Formula; Symmetry; Method; Remark; Result
lanthanum indium tungsten oxide LaInWO6; P312, No. 149; r2SCAN; -; "unit cell volume 129.0 Å³; number of formula units Z 1"
TiCuAl2; P4/mmm; SevenNet-0 (machine-learned potential); -; unit cell volume (Z = 1) 59.47 Å³
Cs4Mo4(TeO4)(SO4)7; P3; r²SCAN+U; -; "unit cell volume 785.3 Å³; number of atoms in the cell 48"
nickel manganese oxide Ni4MnO5; R-3m, No. 166; HSE06; -; unit cell volume (hexagonal axes, Z = 3) 282.3 Å³
Y5BTe4; I4/m, No. 87; r²SCAN+rVV10; -; "unit cell volume 545.4 Å³; number of atoms in the cell 20"
sodium copper oxide Na3CuO3; P4_2/mnm, No. 136; PBEsol; -; "unit cell volume 372.5 Å³; number of formula units Z 4; volume per atom 13.30 Å³"
Chevrel-phase Mo6NdS8; -; r²SCAN+rVV10; -; "unit cell volume (hexagonal axes) 823.0 Å³; number of formula units Z 3"
Mg3Pt2Zn2 intermetallic; C2/m, No. 12; r2SCAN; -; unit cell volume (Z = 2) 219.2 Å³
BiFeSrPbO6; F-43m, No. 216; CHGNet 0.3.0 (machine-learned potential); not the ground state; unit cell volume (40 atoms) 559.4 Å³
yttrium cobalt palladium carbide Y2CoPdC; P4/mmm, No. 123; HSE06; -; "unit cell volume (5 atoms) 87.65 Å³; volume per atom 17.53 Å³"
Sc4AsSe4; I4/m, No. 87; MACE-MPA-0 (machine-learned potential); -; "unit cell volume 404.4 Å³; number of atoms in the cell 18"
lithium strontium antimonide Li4SrSb2; R-3m, No. 166; LDA; -; unit cell volume (hexagonal axes, 21 atoms) 454.5 Å³